Simulation summary

VIn₃O₆ [No. 206] (temperature: 300) was studied in r2SCAN+U, where its four-phonon contribution to the total scattering rate of heat-carrying phonons at 300 K (BTE, r2SCAN+U) equals 1.9 % and its mean free path at which the normalized cumulative κ_ph reaches 0.5 at 300 K in r²SCAN+U BTE calculations equals 6.2 nm.